DFT results

- BiAgBa2 [Fm-3m]: r2SCAN+rVV10 constant-volume specific heat (Cv, 298 K) 0.167 J g⁻¹ K⁻¹
- TlLuSe2 [R-3m]: r2SCAN+rVV10 constant-volume specific heat (Cv, 298 K) 0.181 J g⁻¹ K⁻¹
- NbTaZnO6 [P21212]: DFT-r2SCAN constant-volume specific heat (Cv, 298 K) 0.389 J g⁻¹ K⁻¹
- spinel MgY2Te4: r2SCAN+rVV10 constant-volume specific heat (Cv, 298 K) 0.236 J g⁻¹ K⁻¹
- NaErSe2 [R-3m]: DFT-r2SCAN constant-volume specific heat (Cv, 298 K) 0.277 J g⁻¹ K⁻¹
- antiperovskite BiMg3N: DFT-r2SCAN constant-volume specific heat (Cv, 298 K) 0.370 J g⁻¹ K⁻¹
- cobalt(II) carbonate (CoCO3) [R-3c]: r2SCAN+U constant-volume specific heat (Cv, 298 K) 0.643 J g⁻¹ K⁻¹
- V4SrCs2O12 [P4/mmm]: DFT-r2SCAN constant-volume specific heat (Cv, 298 K) 0.480 J g⁻¹ K⁻¹
- rocksalt barium monoxide: DFT-r2SCAN constant-volume specific heat (Cv, 298 K) 0.306 J g⁻¹ K⁻¹
- NiY2BaO5 [Immm]: r2SCAN+U constant-volume specific heat (Cv, 298 K) 0.413 J g⁻¹ K⁻¹
- Ruddlesden–Popper Ti3Sr4O10: DFT-r2SCAN constant-volume specific heat (Cv, 298 K) 0.525 J g⁻¹ K⁻¹
- Li2MnF5 [C2/c]: r2SCAN+U constant-volume specific heat (Cv, 298 K) 0.996 J g⁻¹ K⁻¹
- SnBa2OF6 [Cc]: DFT-r2SCAN constant-volume specific heat (Cv, 298 K) 0.415 J g⁻¹ K⁻¹
- M'-erbium tantalate: DFT-r2SCAN constant-volume specific heat (Cv, 298 K) 0.274 J g⁻¹ K⁻¹
- BaSeF [C2/m]: r2SCAN+rVV10 constant-volume specific heat (Cv, 298 K) 0.302 J g⁻¹ K⁻¹
- GeNb2O6 [Cc]: DFT-r2SCAN constant-volume specific heat (Cv, 298 K) 0.487 J g⁻¹ K⁻¹